Compound & Symmetry & observed & Theory & Remark & Result \\
\hline
full-Heusler MgPd2Sb & - & - & LDA & - & min. optical phonon freq. at Γ (imag. as negative) 90.55 cm⁻¹; direction-averaged CLTE at 300 K 18.78 10⁻⁶/K; thermodynamic Grüneisen parameter γth at 300 K 3.078; isobaric heat capacity at 300 K 101.64 J/(mol K); entropy (298.15 K) 167.48 J/(mol K) \\
Ni8SnGe & C2/m & - & PBEsol+DMFT & - & γ 34.79 mJ/(mol K²) \\
6H-BaCrO3 & P63/mmc & - & r2SCAN+U & - & formation energy relative to the convex hull 65 meV per atom; density of states at the Fermi level 0.20 per eV per atom; Sommerfeld parameter γ from the bare DOS at EF 2.30 mJ/(mol K²); calculated density 6.27 g/cm³ \\
Sr2RhZn3Sn4 & P-4m2 & - & r²SCAN & - & formation energy relative to the convex hull 94 meV per atom; atomisation energy per atom 3.07 eV atom⁻¹; density of states at the Fermi level 0.45 per eV per atom; Sommerfeld parameter γ from the bare DOS at EF 10.6 mJ/(mol K²); calculated density 6.63 g/cm³; energy of formation including the spin-orbit interaction -0.422 eV atom⁻¹ \\
Mg2SeS & P3m1 & - & r²SCAN & - & heat capacity at constant volume (50 K) 22.0 J/(mol K); heat capacity at constant volume (100 K) 49.6 J/(mol K); heat capacity at constant volume (200 K) 79.6 J/(mol K); heat capacity at constant volume (298 K) 89.6 J/(mol K); heat capacity at constant volume (600 K) 97.2 J/(mol K); heat capacity at constant volume (1000 K) 98.8 J/(mol K) \\
Ni0.51Ta0.24Zr0.14P0.11 glass & - & - & r²SCAN & a learned potential made the glass & density of states at the Fermi level 0.69 per eV per atom; unrenormalized Sommerfeld coefficient γ 1.9 ×10⁻⁴ k_B/K per atom \\
Ca2IrPdAl4 & Amm2 & - & r²SCAN & - & formation energy relative to the convex hull 28 meV per atom; atomisation energy per atom 4.45 eV atom⁻¹; density of states at the Fermi level 0.43 per eV per atom; Sommerfeld parameter γ from the bare DOS at EF 8.16 mJ/(mol K²); calculated density 5.04 g/cm³; energy of formation including the spin-orbit interaction -0.728 eV atom⁻¹ \\
orthorhombic SiS2 & Ibam & standard entropy = 80.3 J/(mol K) (298 K) & r2SCAN+rVV10 & - & phonon entropy at 50 K 10.5 J/(mol K); phonon entropy at 100 K 26.4 J/(mol K); phonon entropy at 200 K 54.0 J/(mol K); phonon entropy at 298 K 76.2 J/(mol K); phonon entropy at 600 K 122.4 J/(mol K); phonon entropy at 1000 K 159.3 J/(mol K) \\
Pd6Cu5Au & Cmmm & - & r²SCAN & - & formation energy relative to the convex hull 23 meV per atom; atomisation energy per atom 4.06 eV atom⁻¹; density of states at the Fermi level 0.55 per eV per atom; Sommerfeld parameter γ from the bare DOS at EF 15.6 mJ/(mol K²); calculated density 11.55 g/cm³; energy of formation including the spin-orbit interaction -0.101 eV atom⁻¹ \\
amorphous Hf0.55Sc0.45O1.775 & - & - & r2SCAN+rVV10 & a learned potential made the glass & vibrational entropy S_vib at 300 K 2.30 k_B per atom; zero-point energy (ZPE) 68.2 meV per atom \\
La2FeGe4 & Amm2 & - & PBEsol+DMFT & - & γ 32.095 mJ/(mol K²) \\
RuInSn & P4/mbm & - & PBEsol+DMFT & - & γ 3.870 mJ/(mol K²) \\